{"compound": "WAlC2", "space_group": "P3m1", "method": "WC", "volume of the conventional unit cell (Z = 1) [Å³]": 50.10}
{"compound": "tetragonal rubidium sodium telluride Rb₂Na₄Te₃", "space_group": "I4/mmm", "method": "r²SCAN", "volume of the conventional unit cell (Z = 2) [Å³]": 643.0}
{"compound": "monoclinic lithium calcium tantalum oxide Li₃CaTaO₅", "space_group": "Cm", "method": "r²SCAN", "volume of the conventional unit cell [Å³]": 221.0, "number of formula units Z": 2}
{"compound": "trigonal sodium chromium telluride NaCrTe₂", "space_group": "P-3m1", "method": "r²SCAN", "volume of the conventional unit cell (4 atoms) [Å³]": 105.5}
{"compound": "orthorhombic MnFe₂Ni₉ intermetallic", "space_group": "Cmmm", "method": "MACE-MPA-0 (machine-learned potential)", "volume of the conventional unit cell [Å³]": 270.0, "number of atoms in the cell": 24}
{"compound": "cubic manganese rhodium aluminum silicide Mn₄Rh₈Al₃Si", "space_group": "Pm-3m", "method": "SevenNet-0 (machine-learned potential)", "volume of the conventional unit cell (Z = 1) [Å³]": 220.0}
{"compound": "tetragonal Cd₂SeTe", "space_group": "P-4m2", "method": "MACE-MPA-0 (machine-learned potential)", "volume of the conventional unit cell [Å³]": 133.4, "number of formula units Z": 1}
{"compound": "CsKSrI4", "space_group": "Imma", "method": "r²SCAN", "volume of the conventional unit cell [Å³]": 1565, "number of formula units Z": 4}